Computed values

According to r2SCAN meta-GGA, CuAu-type CuInS2 has a magnetic moment of 0.00 μ_B/atom.
According to DFT (PBEsol), Rb2IrCl2Br4 [I4/mmm, tetragonal] (remark: doubtful: the smearing may have much effect on the result) has a magnetic moment of 0.10 μ_B/atom.
At the r²SCAN+rVV10 with HSE06 band edges level, P-6m2 WN(10-10) on P4/nmm BaZrN2(001) (remark: this method failed a lab check: a barrier's change between two metals on one substrate) shows an n-type SBH of 1.67 eV and a p-type SBH of 0.32 eV.
At the r²SCAN+rVV10 level, SrLa2Si2O8 [R-3m, rhombohedral] shows a ρ_calc of 5.52 g/cc, an energy relative to competing phases of 41 meV per atom and an atomization energy per atom of 6.79 eV atom⁻¹.
According to r2SCAN meta-GGA, Mn4ScN5 [I4/m] has a volume of 9.7 Å³ per atom.
At the HSE06 + spin-orbit coupling level, Zn0.5625Cd0.4375S/ZnSe on Zn0.5625Cd0.4375S(001) shows a band offset CBM(ZnSe) − CBM(Zn0.5625Cd0.4375S) of 0.346 eV, a band offset VBM(Zn0.5625Cd0.4375S) − VBM(ZnSe) of -0.683 eV, a computed band gap E_g of Zn0.5625Cd0.4375S of 2.666 eV and a computed band gap E_g of ZnSe of 2.329 eV.
At the MACE-MPA-0 (machine-learned potential) level, Na2H2ClF3 [Pm, monoclinic] (+4.5% (001) biaxial strain, out-of-plane dimension fixed) shows a minimum optical phonon frequency ω_min at the Γ point (imaginary modes negative) of 51.42 1/cm.
According to HSE06 hybrid DFT, Sr3NiC4 [C2/m, monoclinic] has a computed VBM–CBM gap of 0.00 eV.
According to a search for surface states (r²SCAN), YBi15O24 [Pm] (remark: may differ on a face or cut of like energy; a learned potential puts a cut that couldn't be used 0.12 J/m² lower; the crystal distorts in a learned potential) has a computed in-gap extent of unoccupied surface states below the bulk CBM of 0.00 eV, a computed in-gap extent of occupied surface states above the bulk VBM of 0.13 eV and a computed portion of the bandgap spanned by surface states of 0.13 eV.
According to DFT (PBEsol), NaLaHf2O6 [R3, rhombohedral] has a static k value of 38.5.
According to r2SCAN meta-GGA, the (101) surface of SmZn2Al2 [I4/mmm] (ending in half a plane of Sm over Al) has a shift of the outer Sm atoms toward the vacuum, relative to the slab midplane of -0.24 angstrom.
At the DFT (PBEsol) level, MgHgS2 [R-3m, rhombohedral] shows a minimum optical phonon frequency ω_min at the Γ point (imaginary modes negative) of 82.90 1/cm, a mean high-frequency relative permittivity of 6.035, a directionally averaged long-wavelength refractive index of 2.457 and a n_e − n_o of 0.909.
At the r2SCAN meta-GGA level, Ce2Co12P7 [P-6, hexagonal] shows a magnetic moment of 0.34 μ_B/atom.
At the r2SCAN meta-GGA level, the complex formed by Si at the Sc position and Mg at the Sc position in cubic Sc2O3 [Ia-3, cubic] shows a pair binding energy (energy released on pairing) for (Mg_Sc–Si_Sc) (q = 0) formed from Mg_Sc (q = -1) + Si_Sc (q = +1) of 0.24 eV and a pair binding energy (energy released on pairing) for (Mg_Sc–Si_Sc) (q = -2) formed from Mg_Sc (q = -1) + Si_Sc (q = -1) of -0.07 eV.
At the r2SCAN meta-GGA level, apatite-type Ba5(AsO4)3Cl shows an average on-site force constant of Ba of 96 N/m, an average on-site force constant of As of 793 N/m, an average on-site force constant of O of 230 N/m and an average on-site force constant of Cl of 46 N/m.
According to r2SCAN meta-GGA, Fe2Ni8Si [C2/m, monoclinic] has a Fe 3d projected DOS at the Fermi level (states/eV per Fe atom) of 0.63, a Ni 3d projected DOS at the Fermi level (states/eV per Ni atom) of 0.64 and a Si 3p projected DOS at the Fermi level (states/eV per Si atom) of 0.26.
According to r²SCAN+rVV10, Rb2Ce2USe6 [C2/m, monoclinic] has a modulus of the Ce atomic spin moment with SO coupling of 1.00 μ_B, a modulus of the U atomic spin moment with SO coupling of 1.86 μ_B and a net spin magnetisation including spin-orbit coupling of 3.88 μB per formula unit.
At the r²SCAN+rVV10 with HSE06 band edges level, rhombohedral BaNiF6(11-20) contacted by body-centered cubic V(110) (remark: this method failed a lab check: a barrier's change between two metals on one substrate) shows an n-type SBH of 0.52 eV and a p-type SBH of 3.46 eV.
According to B3LYP, Sc3AlN4 [C2/m, monoclinic] (+1.5% equibiaxial strain in (001)) has a computed VBM–CBM gap of 1.76 eV.
At the r²SCAN+rVV10 with HSE06 band edges level, O at the Te position in ScSiTe3 [P-31m, trigonal] (under the most favorable growth conditions for the defect) shows a defect formation energy at the valence band maximum (q = 0) of 1.57 eV, a defect formation energy at the valence band maximum (q = -1) of 3.42 eV and a defect formation energy at the valence band maximum (q = -2) of 4.64 eV.
According to r2SCAN meta-GGA, a neutral missing C atom in Ti5VC6 [C2/m, monoclinic] (under C-rich conditions, 8j site with fractional coordinates 0.25, 0.34, 0.75) has an E_form of 0.38 eV.
According to r²SCAN+U+rVV10, In2GaCrBr6 [R-3] has an electron effective mass for density of states calculations of 4.3 m_e, a conduction band effective density of states N_c at 300 K of 2.3e+20 cm^-3, a splitting between the lowest CB and the next like-spin CB of 0.04 eV, a hole mass of 0.46 m_e, a m*_DOS,h of 0.80 m_e and a N_v at 300 K of 1.8e+19 cm^-3.
According to r²SCAN+D4, Na2CdGe2Se6 [Cc, monoclinic] has an E_f of -0.72 eV atom⁻¹.
According to DFT (PBEsol), UFe4Al8 [I4/mmm, tetragonal] has a ρ_calc of 6.168 g/cc, a mean nearest-neighbor separation of 2.553 angstrom, a lattice parameter along the a axis of 8.586 angstrom, a c of 4.947 angstrom and a mean distance between the iron site and the 10 closest atoms of 2.531 angstrom. As measured, it has a density of 5.83 g/cm³ (ThMn12 type) and a = 8.732 Å (ThMn12 type).
At the rVV10 level, a sheet of Sb2OSSe [C2/m] (2 layers) shows an energy of cleavage of 0.49 J/m².
According to r²SCAN + spin-orbit coupling, electrons in delafossite LuAgO2 [R-3m, rhombohedral] has a peak thermoelectric power factor per relaxation time at 300 K of 3.5 ×10¹⁰ W/(m K² s), a peak thermoelectric power factor per relaxation time at 600 K of 9.5 ×10¹⁰ W/(m K² s) and a peak thermoelectric power factor per relaxation time at 900 K of 17 ×10¹⁰ W/(m K² s).
According to HSE06 hybrid DFT, In4SnSe8 [R3m, rhombohedral] has a computed lowest direct bandgap of 0.58 eV.
According to r²SCAN+rVV10, La4SiPTe2 [P2/m, monoclinic] has an imaginary dielectric function ε_2 (interband only) at 0.5 eV of 0.79, an imaginary dielectric function ε_2 (interband only) at 0.75 eV of 0.54, an imaginary dielectric function ε_2 (interband only) at 1 eV of 2.2, an imaginary dielectric function ε_2 (interband only) at 1.25 eV of 6.6, an imaginary dielectric function ε_2 (interband only) at 1.5 eV of 7.6 and an imaginary dielectric function ε_2 (interband only) at 2 eV of 4.9.
At the r²SCAN+rVV10 level, HfZrAsTe [R3m, rhombohedral] shows a magnetic moment of 0.00 μ_B/atom.
According to HSE06 hybrid DFT, BaMgAu2In2 [P-3m1, trigonal] has a minimum optical phonon frequency ω_min at the Γ point (imaginary modes negative) of 41.58 1/cm.
At the r²SCAN+rVV10 level, melt-quenched amorphous 77.9SiO2-16.8ZrO2-5.3B2O3 (mol%) (remark: a learned potential made the glass) shows a mean Born effective charge (BEC) on boron atoms of 2.28 e, a mean Born effective charge (BEC) on oxygen atoms of -1.72 e, a mean Born effective charge (BEC) on silicon atoms of 3.31 e and a mean Born effective charge (BEC) on zirconium atoms of 4.27 e.
At the r2SCAN meta-GGA level, a random alloy of Mn0.733Sc0.267Ni [Pm-3m, cubic] shows a heat of mixing of 29.6 meV per atom, an alloy interaction parameter of 0.303 eV per shared site, a net spin magnetic moment per atom of 1.76 μ_B/atom, a ρ_calc of 6.97 g/cc and an excess volume over the linear Vegard interpolation between end members of 0.0 %.